ZrO2, S migration by the vacancy mechanism, monoclinic, on O's site, paired with a vacancy of O, charge 0
functional: RPA+ on HSE06's orbitals
remark: In HSE06, in the smaller cell, the end of a hop relaxed to below the form that HSE06's barrier counts from, so that barrier may be too low by about 0.1 eV; this method missed its lab check
activation energy for migration along [0 1 0]: 2.61 eV

α-quartz SiO2, B_i migration, singly negative
functional: CCSD(T) embedded in RPA+
remark: The r2SCAN search in the smaller supercell gave a path whose top lies 0.4 eV above this path's highest saddle in that same cell; this method missed its lab check
migration energy for three-dimensional diffusion: 2.49 eV

HfO2, N migration by the interstitial mechanism, polar orthorhombic, charge -3
functional: DFT-r2SCAN
remark: r2SCAN's barrier changed by -0.35 eV from the smaller supercell to the larger, so it may not be converged in the cell's size; this method missed its lab check
activation energy for migration along [0 0 1]: 1.28 eV

zinc-blende BAs [F-43m, No. 216], Be_i migration, doubly positive
functional: DFT-r2SCAN
migration barrier in all three dimensions: 1.22 eV

θ-Al2O3 [C2/m, No. 12], Br_i migration, singly negative
functional: DFT-r2SCAN
remark: In r2SCAN a form with the displaced host atom further from the guest, or the host further rearranged, lies up to 0.5 eV below the lowest compact form
migration barrier Em in the [0 1 0] direction: 1.31 eV
Em in the (2 0 -1) plane (upper bound): 3.81 eV

In2O3 [Ia-3], Ti migration by the interstitial mechanism, bixbyite, charge +4
functional: DFT-HSE06
remark: In r2SCAN a form with the displaced host atom further from the guest, or the host further rearranged, lies up to 0.2 eV below the lowest compact form
migration barrier in all three dimensions: 1.11 eV

SnO2 [P42/mnm], Cl migration by the vacancy mechanism, rutile, on O's site, paired with a vacancy of O, charge +1
functional: DFT-HSE06
remark: The lowest form has the vacancy as far from the guest as the definition allows, so they may repel, and be kept together only by the definition
migration barrier Em in the [0 0 1] direction: 3.65 eV
highest transition-state energy among solute hops: 2.30 eV

Ge, Zn_i migration, doubly positive
functional: DFT-HSE06
migration barrier in all three dimensions: 0.25 eV